Computed values

Calculations on PdV2O6 in C2/c (at 600 K) with r2SCAN meta-GGA yield a 50% thermal conductivity accumulation frequency at 100 nm grain size of 80 cm-1 and a 90% thermal conductivity accumulation frequency at 100 nm grain size of 698 cm-1.